Simulation summary

[PET-MAD-S 1.6 (machine-learned potential)] Al2SnTe in I-42d: cell volume = 483.0 Å³, number of formula units Z = 4, volume per atom = 30.18 Å³
[r2SCAN meta-GGA] Na2Zn2GeSn in P-6m2: cell volume V (6 atoms) = 125.2 Å³
[DFT (PBEsol)] MgTe in F-43m: cell volume (8 atoms) = 266.9 Å³
[r2SCAN+rVV10] WSn2S6 in R-3: unit cell volume (hexagonal axes, Z = 3) = 597.1 Å³